| Compound | Symmetry | Theory | Remark | Result |
|---|---|---|---|---|
| CrFeZn2 | P4/mmm | GGA-PBEsol | not the ground state | volume of the conventional unit cell 51.06 Å³; number of formula units Z 1 |
| CSi4 | Imm2 | GGA-PBEsol | - | volume of the unit cell 307.8 Å³; number of formula units Z 4 |
| YHfRhIr | F-43m | r²SCAN | - | unit-cell volume 296.2 Å³; number of formula units Z 4; volume per atom 18.51 Å³ |
| K4BiAsCl12 | R-3m | MACE-MPA-0 (machine-learned potential) | - | volume of the conventional unit cell (hexagonal axes, Z = 3) 1721 Å³ |
| InN | - | PBE+D3(BJ) | - | cell volume 63.79 Å³; number of formula units Z 2; volume per atom 15.95 Å³ |
| Mg2HgZnSe4 | I-42m | PET-MAD-S 1.6+D3(BJ) (machine-learned potential) | - | cell volume 410.8 Å³; number of formula units Z 2; volume per atom 25.67 Å³ |
| NbGaSi | C2/c | r²SCAN | - | unit cell volume (Z = 4) 185.6 Å³ |
| Zn2SeTe | P3m1 | PET-OMAD-S (machine-learned potential) | - | unit cell volume 100.7 Å³; number of atoms in the cell 4; volume per atom 25.18 Å³ |
| In5Sn2 | R-3m | r2SCAN+rVV10 | - | cell volume (hexagonal axes, 21 atoms) 548.1 Å³ |
| CdSiSb2 | P-4m2 | r2SCAN+rVV10 | - | conventional cell volume (4 atoms) 120.2 Å³ |
| Ho5Tl3 | I4/mcm | r²SCAN | - | unit cell volume 889.6 Å³; number of formula units Z 4 |
| W3MoS5Se3 | P3m1 | GFN1-xTB (tight binding) | doubtful: it relaxed to a cell whose proportions differ from the given one's by over 8% | conventional cell volume 214.1 Å³; number of atoms in the cell 12 |
| CdZnSiO4 | P2/m | r²SCAN | - | volume of the unit cell (14 atoms) 140.1 Å³ |
| V3Nb3Pt2 | Pmm2 | r²SCAN | - | cell volume (Z = 1) 124.7 Å³; volume per atom 15.59 Å³ |
| CoSbF6 | R3 | r2SCAN+U+rVV10 | - | unit-cell volume (hexagonal axes, 48 atoms) 687.8 Å³ |
| niccolite (NiAs) | - | GGA-PBEsol | - | cell volume (4 atoms) 55.46 Å³; volume per atom 13.87 Å³ |
| WMnNiAl | F-43m | HSE06 | - | volume of the conventional unit cell (16 atoms) 200.4 Å³ |
| Mg2SeTe | P4/mmm | r²SCAN | - | unit cell volume (4 atoms) 94.13 Å³ |
| TmCo2Ge2 | I4/mmm | r²SCAN | - | unit cell volume (Z = 2) 153.0 Å³; volume per atom 15.30 Å³ |
| CdSiP2 | I-42d | HSE06 | - | unit-cell volume (16 atoms) 339.9 Å³ |
| RbNaThF6 | P-3 | r²SCAN | - | volume of the conventional unit cell 285.1 Å³; number of formula units Z 2; volume per atom 15.84 Å³ |
| A15 V3Sn | - | SevenNet-0 (machine-learned potential) | - | cell volume 122.3 Å³; number of atoms in the cell 8; volume per atom 15.28 Å³ |
| Sr3Sb4S9 | Pna21 | r2SCAN+rVV10 | - | unit cell volume (64 atoms) 1603 Å³ |
| La3Ge2Si | Cmcm | r²SCAN | - | unit cell volume 639.8 Å³; number of atoms in the cell 24 |